[r²SCAN+DMFT at 600 K with a fixed double counting, paramagnetic] TaMoMn3Si (P63mc), double counting: fixed, bands: r2scan, kelvin: 600: paramagnet's gap by DMFT = 0.0 eV, paramagnet's largest lasting local moment along one axis by DMFT = 0.93 μB, largest instantaneous local moment along one axis by DMFT = 2.13 μB
[r²SCAN+rVV10 shifted to the HSE06 gap] C4H14MoN2S4 (P-1): refractive index at 589 nm (nearly perpendicular to the ac plane) = 2.20, refractive index at 589 nm (at 21° from c) = 2.28, refractive index at 589 nm (at 13° from a) = 2.29
[DFT-r2SCAN] Ti3TlC2 (P63/mmc): formation energy = -0.8 eV/atom
[DFT-HSE06] Mg0.233Ca0.767CN2 (R-3m), random alloy: computed band gap with spin-orbit coupling = 4.88 eV, least direct gap at the points calculated = 5.68 eV, computed gap bowing = 0.58 eV
[LAK] VAlF₅ (Immm): largest spin moment on one atom = 2.711 μB
[DFT-PBEsol] B3P2Sb (P-4m2): formation energy = -0.1 eV/atom
[r²SCAN+rVV10] Pr₂(C₂O₄)₃·6H₂O (P2₁/c): electron density of states mass = 12 m_e, effective density of conduction states at 300 K = 1e+21 per cm³, distance to the next conduction band = 0.00 eV, hole mass = 23 m_e, hole density of states mass = 15 m_e, effective density of valence states at 300 K = 1.4e+21 per cm³
[DFT-HSE06] SrLaCrO₄ (I4mm): computed least direct gap = 3.89 eV
[DFT-r2SCAN] Pr₂IrB₁₀ (Pbam): volume = 11 Å³/atom
[DFT-r2SCAN] TaFe₂Al (P4/mmm), with the lattice vectors of VFe₂Al: lowest optical phonon at the zone centre (negative if imaginary) = 189.1 cm⁻¹
[r²SCAN and r²SCAN+rVV10] CdBeTe2 (P-4m2): highest polar longitudinal frequency = 459 cm-1
[PET-OMAD-S (machine-learned potential)] In₂SnPb (I4̄m2), uniaxial [010] strain of +1% (remark: doubtful: it relaxed to a cell whose proportions differ from the given one's by over 8%): lowest optical phonon at the zone centre (negative if imaginary) = 49.00 cm⁻¹
[DFT-r2SCAN] LaRhPtSn₂ (P4/nmm): states at Fermi level with spin-orbit coupling = 0.45 per eV per atom
[r²SCAN+rVV10] C₉H₁₀AsNO₄ (P1̄): field gradient Vzz (As) = -9.15 ×10²¹ V/m², field gradient's asymmetry (As) = 0.80, quadrupole coupling size (As) = 68.8 MHz, highest NQR line (As) = 37.9 MHz, field gradient Vzz (N) = -6.07 ×10²¹ V/m², field gradient's asymmetry (N) = 0.54
[r²SCAN+U] Li₃Mn₃CrO₈ (C2/m): mean Bader basin volume (Li) = 3.1 Å³, mean Bader basin volume (Mn) = 7.4 Å³, mean Bader basin volume (Cr) = 7.5 Å³, mean Bader basin volume (O) = 13.0 Å³
[DFT-r2SCAN] LuV₂O₆ (C2/m): mean distance from the Lu site to its 6 nearest neighbours = 2.237 Å
[PBEsol+DMFT] ScTiAl6 (Fm-3m): computed band gap = 0.0 eV
[DFT-r2SCAN] Rb₂CsKAg₄Te₄ (C2/m): mean electron effective mass = 0.11 m_e
[DFT-r2SCAN] Ni4SiB (Pnma): nearest neighbours (Ni–B) = 2.03 Å, nearest neighbours (Ni–Si) = 2.24 Å
[r²SCAN+rVV10] Cs2CaMgBi2 (P-4m2): mean electron effective mass = 0.16 m_e
[DFT-r2SCAN] La₆WO₁₂ (R3̄), 600 K: cubic forces at classical thermal displacements percent of harmonic = 21, four phonon percent of heat carrying phonons scattering = 10, tunnelling percent of conductivity = 30
[r²SCAN+rVV10] Pa₂O₂Se₂S (R3̄m): energy above hull = 9 meV/atom, cohesive energy = 6.52 eV/atom, density = 8.21 g/cm³, formation energy with spin-orbit coupling = -2.560 eV/atom
[ensemble Monte Carlo (on r²SCAN's valleys corrected by HSE06, with an input set by hand)] chalcopyrite AgGaTe₂, bands: hse06, direction: fastest, kelvin: 300, field: 20, length: 50, screening: 0.025 (remark: with an input chosen by hand): maximum drift velocity of electrons = 1.55 10⁷ cm/s, field at which electrons reach 90% of their maximum velocity = 6.7 kV/cm, field at the electrons' peak velocity = 9.1 kV/cm, fall of the electrons' velocity between the field of its maximum and twice that field = 36 %, drift velocity of electrons at 20 kV/cm = 0.909 10⁷ cm/s, mean energy of electrons at 20 kV/cm = 0.435 eV
[r²SCAN+rVV10] Sn₂P₂O₇ (P1̄): energy above hull = 9 meV/atom, cohesive energy = 5.18 eV/atom, density = 4.05 g/cm³, formation energy with spin-orbit coupling = -2.084 eV/atom; vs experimental value: Sn2P2O7 (amorphous): density = 4.009 g/cm³ (288.6 K)